Compound  Symmetry  Case  Functional  Remark  Result
Ir3Si2  P-3m1, No. 164  -  r²SCAN+rVV10  -  N(E) within ~0.2 eV of EF 0.194 states/eV per atom
Mg4IrAg3  P4/mmm  -  DFT-r2SCAN  -  iridium 5d density of states at the Fermi energy per eV per iridium atom 0.26; silver 4d density of states at the Fermi energy per eV per silver atom 0.025
C26H36Br2N4O6  P-1, No. 2  -  r²SCAN+rVV10 shifted to the HSE06 gap  -  photon energy at which the direct absorption coefficient reaches 1 μm⁻¹ 4.16 eV; calculated absorption onset energy minus bandgap 0.10 eV; photon energy at which the direct absorption coefficient reaches 10 μm⁻¹ 4.21 eV; α at 589 nm (direct transitions only) 0.00 per μm; ideal solar cell efficiency for a 0.5 μm thick absorber with direct absorption only 0.0 %
PdMgBa  P4/nmm, No. 129  -  DFT-r2SCAN  -  reflectivity (450 nm) 54 %; reflectivity (550 nm) 50 %; reflectivity (633 nm) 56 %; reflectivity (650 nm) 59 %
Sr2Ni3N2  Cmce  -  DFT-r2SCAN  -  mean Bader effective charge QB of Sr 1.40 e; mean Bader effective charge QB of Ni 0.04 e; mean Bader effective charge QB of N -1.46 e
(100) Zn2BaTlKSi2Te8 surface  P222, No. 16  -  DFT-r2SCAN  -  surface formation energy 0.22 J/m^2
MoGeSi  Fdd2, No. 43  -  DFT-PBEsol  -  N(E) within ~0.2 eV of EF 0.298 states/eV per atom; polycrystalline shear modulus in the Voigt-Reuss-Hill approximation 100.2 GPa; VRH-averaged elastic modulus E 256.5 GPa; ħω_p (directional average) 2.217 eV; product of resistivity and electron mean free path, averaged over directions 37.11 10⁻¹⁶ Ω m²; νH 0.280
AlZr3C2 MAX phase  -  T = 600 K  DFT-r2SCAN  -  median mean free path (MFP) of heat-conducting phonons 21 nm; median group velocity of heat-carrying phonons 3.8 km s⁻¹; median relaxation time of heat-carrying phonons 5.7 ps
RuNbO4  I41md  -  DFT-r2SCAN  -  magnetic moment on the ruthenium atom 0.59 μB
AgMg3Y4  P4/mmm, No. 123  -  DFT-r2SCAN  -  unscreened plasma frequency 3.30 eV; square root of the mean-square Fermi velocity 3.85 ×10⁵ m/s; interconnect figure of merit ρλ 18.6 ×10⁻¹⁶ Ω m²; ωp,min 3.29 eV; largest principal plasma frequency 3.30 eV; ρλ product along the best axis 18.5 ×10⁻¹⁶ Ω m²
zinc-blende ZnS  -  complex formed by a chlorine-on-sulfur substitution and a zinc vacancy  DFT-HSE06  shallow levels aren't counted  minimum stable charge -1 e
AcCsF4  P4/mmm, No. 123  -  DFT-r2SCAN  -  modulus of elasticity in shear 23.4 GPa; modulus of elasticity 60.9 GPa; Poisson's ratio 0.30; ρ_calc 5.71 g/cm^3; bulk modulus 50.4 GPa; universal anisotropic index 0.39
Pd8SnP2  C2/m  -  DFT-r2SCAN  -  palladium 4d density of states at the Fermi energy per eV per palladium atom 0.26; tin 5s density of states at the Fermi energy per eV per tin atom 0.064; tin 5p density of states at the Fermi energy per eV per tin atom 0.53; phosphorus 3p density of states at the Fermi energy per eV per phosphorus atom 0.41
Bi12Ni4Ba  Im-3, No. 204  -  r²SCAN+rVV10  -  σ_abs/V for a small spherical nanoparticle in water at λ = 400–700 nm 12 μm²/μm³; σ_abs/V for a small spherical nanoparticle in water at λ = 700–1350 nm 3.5 μm²/μm³
I41/amd TiO2 (101) on a P-3m1 MgCl2 (0001) substrate  -  -  r²SCAN+rVV10  -  work of separation 0.21 J/m^2; minimum atom–atom distance between film and substrate 2.90 angstrom; interface dipole barrier 0.06 eV
Sc6CoAl3  P21/m  -  DFT-r2SCAN  -  per-atom electron population of the occupied Sc(3d) states 1.9; scandium 3d band centre (filled states only, Fermi level at zero) -1.42 eV; per-atom electron population of the occupied Co(3d) states 7.8; cobalt 3d band centre (filled states only, Fermi level at zero) -2.09 eV; per-atom electron population of the occupied Al(3p) states 2.6; aluminum 3p band centre (filled states only, Fermi level at zero) -2.24 eV